Simulation summary

Task: estimate the r²SCAN+rVV10 with HSE06 band edges result for ScOBr on HfS3 (remark: this method failed a lab check: barrier for holes).
Answer: hole barrier from the lower sheet into the upper 1.57 eV

Q: What does r²SCAN+rVV10 with HSE06 band edges give for 1L-PtSe2/1L-ZrSeS (remark: this method failed a lab check: barrier for holes)?
A: The hole barrier from the lower sheet into the upper is -0.341 eV.

Q: What does r²SCAN+rVV10 with HSE06 band edges give for 1L-MgAl2Se4/1L-WS2 (remark: this method failed a lab check: barrier for holes)?
A: The hole barrier from the lower sheet into the upper is -0.476 eV.

Q: What does r²SCAN+rVV10 with HSE06 band edges give for WSi2N4 on TiNBr (remark: unreliable, as it has next to no gap; this method failed a lab check: barrier for holes)?
A: The hole barrier from the lower sheet into the upper is -0.818 eV.

Q: What does r²SCAN+rVV10 with HSE06 band edges give for BiI3 on MoS2 (remark: this method failed a lab check: barrier for holes)?
A: The hole barrier from the lower sheet into the upper is 0.584 eV.

Q: What does r²SCAN+rVV10 with HSE06 band edges give for 1L-SnSe2/1L-GeI2 (remark: this method failed a lab check: barrier for holes)?
A: The hole barrier from the lower sheet into the upper is 0.210 eV.

Task: estimate the r²SCAN+rVV10 with HSE06 band edges result for 1L-PtSTe/1L-PtTe2 (remark: this method failed a lab check: barrier for holes).
Answer: hole barrier from the lower sheet into the upper 0.507 eV

Q: What does r²SCAN+rVV10 with HSE06 band edges give for 1L-SnS2/1L-TiNBr (remark: this method failed a lab check: barrier for holes)?
A: The hole barrier from the lower sheet into the upper is 0.437 eV.

Q: What does r²SCAN+rVV10 with HSE06 band edges give for 1L-MoSe2/1L-PbI2 (remark: this method failed a lab check: barrier for holes)?
A: The hole barrier from the lower sheet into the upper is -1.18 eV.

Task: estimate the r²SCAN+rVV10 with HSE06 band edges result for 1L-W0.75Mo0.25Se2/1L-MoSeTe (remark: this method failed a lab check: barrier for holes).
Answer: hole barrier from the lower sheet into the upper 0.320 eV

Q: What does r²SCAN+rVV10 with HSE06 band edges give for 1L-PtTe2/1L-HfSe2 (remark: unreliable, as it has next to no gap; this method failed a lab check: barrier for holes)?
A: The hole barrier from the lower sheet into the upper is -1.19 eV.

Q: What does r²SCAN+rVV10 with HSE06 band edges give for 1L-Cu2WS4/1L-MoSi2N4 (remark: this method failed a lab check: barrier for holes)?
A: The hole barrier from the lower sheet into the upper is 0.402 eV.

Task: estimate the r²SCAN+rVV10 with HSE06 band edges result for BiOCl on PtSTe (remark: this method failed a lab check: barrier for holes).
Answer: hole barrier from the lower sheet into the upper 3.20 eV

Q: What does r²SCAN+rVV10 with HSE06 band edges give for PtS2 on MoTeSe (remark: this method failed a lab check: barrier for holes)?
A: The hole barrier from the lower sheet into the upper is 1.11 eV.

Task: estimate the r²SCAN+rVV10 with HSE06 band edges result for 1L-MoS2/1L-HfSe2 (remark: this method failed a lab check: barrier for holes).
Answer: hole barrier from the lower sheet into the upper 0.364 eV

Q: What does r²SCAN+rVV10 with HSE06 band edges give for 1L-ZrSeS/1L-W0.25Mo0.75Se2 (remark: this method failed a lab check: barrier for holes)?
A: The hole barrier from the lower sheet into the upper is 0.664 eV.

Task: estimate the r²SCAN+rVV10 with HSE06 band edges result for 1L-MgCl2/1L-PtTe2 (remark: this method failed a lab check: barrier for holes).
Answer: hole barrier from the lower sheet into the upper 4.70 eV

Task: estimate the r²SCAN+rVV10 with HSE06 band edges result for 1L-MoSeS/1L-WTe2 (remark: this method failed a lab check: barrier for holes).
Answer: hole barrier from the lower sheet into the upper 1.50 eV

Q: What does r²SCAN+rVV10 with HSE06 band edges give for 1L-MoS2/1L-phosphorene (remark: this method failed a lab check: barrier for holes)?
A: The hole barrier from the lower sheet into the upper is 0.821 eV.

Q: What does r²SCAN+rVV10 with HSE06 band edges give for MoSeS on MoTe2 (remark: this method failed a lab check: barrier for holes)?
A: The hole barrier from the lower sheet into the upper is 1.142 eV.

Q: What does r²SCAN+rVV10 with HSE06 band edges give for WSeS on PdS2 (remark: this method failed a lab check: barrier for holes)?
A: The hole barrier from the lower sheet into the upper is -0.309 eV.

Q: What does r²SCAN+rVV10 with HSE06 band edges give for WSi2N4 on Mo0.5W0.5Se2 (remark: this method failed a lab check: barrier for holes)?
A: The hole barrier from the lower sheet into the upper is 0.285 eV.